Calculated properties

1. Er4(Te4O10)(SO4)4 in P-1: DFT (r2SCAN) stiffness coefficient c11 66.7 GPa, stiffness coefficient c12 36.0 GPa, stiffness coefficient c13 -10.3 GPa, stiffness coefficient c22 72.6 GPa, stiffness coefficient c23 1.9 GPa, stiffness coefficient c33 86.2 GPa